First-principles data

HSE06 gives substitutional As on the Si site at the NiSi(212)/Si(001) interface (1.69×10¹⁴ cm⁻²) (remark: a nearly equal site gives another shift; the contact is strongly strained; an idealized interface; the same calculation in r2SCAN failed its lab check) a ΔE vs. main interface site (Si site, Si interior) of 0.78 eV, an energy difference ΔE (substitutional site in the 3rd Si atomic plane minus main interfacial site) of 0.11 eV, an energy change on moving the impurity from the main interface site to a substitutional site in the second atomic layer of Si of 0.00 eV, a ΔE vs. main interface site (Si site, atomic layer 1 of Si) of 0.04 eV and a site energy when replacing silicon in the interior of NiSi, with the main interface site taken as zero of 0.83 eV.
r2SCAN predicts that Zn substituting for Ge or Si at the interface of Ge grown on Si0.25Ge0.75(001) (1.59×10¹⁴ cm⁻²) (remark: the alloy is an ordered stand-in) has a ΔE vs. main interface site (Ge site, atomic layer 1 of Ge) of 0.02 eV, an energy change on moving the impurity from the main interface site to a substitutional site in the second atomic layer of Ge of 0.00 eV and a ΔE vs. main interface site (Ge site, Ge interior) of -0.04 eV.
HSE06 gives As in place of Si at the interface of C54-TiSi2(311) on Si(111) (1.3×10¹⁴ per cm²) (remark: the contact is strongly strained; an idealized interface; the same calculation in r2SCAN failed its lab check) a ΔE vs. main interface site (Si site, Si interior) of 0.89 eV, an energy difference ΔE (substitutional site in the 3rd Si atomic plane minus main interfacial site) of 0.50 eV, a site preference energy relative to the main interface site, Si-substitutional, first atomic layer of C54-TiSi2 of 0.00 eV and a site energy of the impurity at a bulk Si lattice site in C54-phase TiSi2 with respect to the main interface site of 0.20 eV.
r2SCAN gives substitutional C on the Si site at the Er3Si5(11-21)/Si(001) interface (1.69×10¹⁴ cm⁻²) (remark: another sort of site lies lower; a nearly equal site gives another shift; an idealized interface; this method failed its lab check) an energy of an interstitial in bulk Er3Si5 relative to the main interface site of 0.37 eV and a site energy when replacing silicon in the interior of Er3Si5, with the main interface site taken as zero of 0.79 eV.
HSE06 gives Sb substituting for Ge or Si at the interface of Ge grown on Si0.25Ge0.75(001) (1.59×10¹⁴ cm⁻²) (remark: the alloy is an ordered stand-in) a site energy when replacing germanium in the interior of Si0.25Ge0.75, with the main interface site taken as zero of -0.01 eV, a relative energy (substituting for Ge in atomic layer 3 of Si0.25Ge0.75, vs. main interface site) of 0.00 eV, a substitutional impurity energy on the germanium site in the second atomic plane of Si0.25Ge0.75, referenced to the principal interface site of 0.01 eV and a ΔE vs. main interface site (Ge site, Ge interior) of 0.03 eV.
r2SCAN gives Ga segregated at the SiO2/Si(110) interface on the Si site, graded interface model (1.59×10¹⁴ cm⁻²) (remark: energies inside the insulator are largely the cost of charging the slab; an idealized interface; this method failed its lab check) a ΔE vs. main interface site (Si site, Si interior) of 0.12 eV, a ΔE vs. main interface site (Si site, atomic layer 5 of Si) of 0.12 eV, an energy change on moving the impurity from the main interface site to a substitutional site in the second atomic layer of Si of 0.00 eV, a ΔE vs. main interface site (Si site, atomic layer 1 of Si) of 0.27 eV, a site energy when replacing silicon in the interior of SiO2, with the main interface site taken as zero of 4.77 eV and an energy of an interstitial in bulk SiO2 relative to the main interface site of 2.02 eV.
HSE06 predicts that Fe in place of Al or In at the interface of In0.5Al0.5As on InP(001) (1.43×10¹⁴ per cm²) has a site energy when replacing indium in the interior of InP, with the main interface site taken as zero of 0.03 eV, a relative energy (substituting for In in atomic layer 3 of InP, vs. main interface site) of 0.00 eV, a relative energy E_rel at the indium site in the 1st atomic plane of InP (main interface site taken as zero) of 0.03 eV and a site energy when replacing aluminum in the interior of In0.5Al0.5As, with the main interface site taken as zero of 0.11 eV.
r2SCAN gives Mn_Ga or Mn_In at the In0.25Ga0.75N/GaN(0001) interface (2.85×10¹⁴ cm⁻²) (remark: a nearly equal site gives another shift) a site energy when replacing gallium in the interior of GaN, with the main interface site taken as zero of 0.17 eV, an E(Ga site, 5th atomic layer of GaN) − E(main interface site) of 0.17 eV, a relative energy (substituting for Ga in atomic layer 3 of GaN, vs. main interface site) of 0.15 eV, a relative energy E_rel at the gallium site in the 1st atomic plane of GaN (main interface site taken as zero) of 0.10 eV, a substitutional impurity energy on the indium site in the second atomic plane of In0.25Ga0.75N, referenced to the principal interface site of 0.10 eV and a substitutional impurity energy on the gallium site in the second atomic plane of In0.25Ga0.75N, referenced to the principal interface site of 0.00 eV.
HSE06 gives an interstitial chlorine atom at the interface of In0.5Al0.5As grown on (001)-oriented InP (1.43×10¹⁴ cm⁻²) (remark: a nearly equal site gives another shift) an energy of an interstitial in bulk InP relative to the main interface site of 0.75 eV, a ΔE (interface interstitial minus main interface site) of 0.00 eV and an energy of an interstitial in bulk In0.5Al0.5As relative to the main interface site of -0.10 eV.
HSE06 predicts that beryllium substitution for indium at the TiN(001)/InP(001) interface (1.43×10¹⁴ cm⁻²) (remark: an idealized interface; the same calculation in r2SCAN failed its lab check on Si and Ge) has a site energy when replacing indium in the interior of InP, with the main interface site taken as zero of 0.82 eV and an energy on the In site in the fourth atomic layer of InP relative to the main interface site of 0.00 eV.